First-principles data

Crystal, Space group, Functional, Result
B2Be2CLu, I4/mmm, r2SCAN meta-GGA, net moment 0.00 μB/formula unit
β-zinc diphosphide, -, r2SCAN meta-GGA, total magnetic moment 0.00 μB per formula unit
ZnCoF6, R-3, r²SCAN+U, magnetic moment per formula unit 0.00 μB
Mg3C4H4Cl6, P-1, r²SCAN+rVV10, total spin moment 0.00 μB/formula unit